DFT results

barium gold bismuth iodide (Ba$_3$AuBiI$_2$) in P4/mmm, No. 123 by HSE06 -> calculated least direct gap 1.51 eV, density 5.15 g/cm³
calcium hexafluorotitanate in Imma, No. 74 by r2SCAN -> density 1.90 g/cm³, energy above competing phases 94 meV/atom, cohesive energy 5.33 eV/atom
CuSbSeBr$_2$ in Pnma, No. 62 by HSE06+D3 -> magnetic moment 0.00 μB per atom
WMoC in Pna21, (010) surface, 12.2 Å film by PBE -> density of states within about 0.2 eV of the Fermi level 0.589 states/eV per atom
InGaAl₂N₄ in P-42m by PET-OMAD-S (machine-learned potential) -> elastic constant C44 119.2 GPa, Poisson's ratio (Hill average) 0.285, Vickers hardness (empirical estimate) 13.16 GPa, longitudinal speed of sound in a polycrystal 7.495 km/s, transverse speed of sound in a polycrystal 4.111 km/s, elastic Debye temperature 598.4 K
ordered NbAs$_{0.5}$P$_{0.5}$ in P$\bar{6}$m2, No. 187 by r2SCAN -> elastic constant C13 138.4 GPa, elastic constant C33 381.3 GPa, elastic constant C44 176.8 GPa, Drude plasma energy (mean over directions) 2.029 eV, Drude plasma energy (in the basal plane) 1.720 eV, Drude plasma energy (along c) 2.537 eV
rubidium zinc vanadium oxide (RbZnVO$_4$) in P2$_1$/c, No. 14 by the static χ⁽²⁾, static, by perturbation theory -> static d for like polarisations in the best direction 0.00 pm/V, powder's static d 0.00 pm/V
ScInN2 in P-4m2, -1% biaxial strain in the (001) plane by PBEsol -> elastic constant C33 180.6 GPa, elastic constant C44 59.04 GPa, energy relative to the unstrained cell 1.305 meV/atom, mean in-plane stress, positive in tension -1.337 GPa, Poisson's ratio (Hill average) 0.366, longitudinal speed of sound in a polycrystal 6.174 km/s